Calculated properties

Calculations on Gd2GaAl2 intermetallic (Fdd2) with PBE+U yield a unit-cell volume (40 atoms) of 915.6 Å³ and a volume per atom of 22.89 Å³.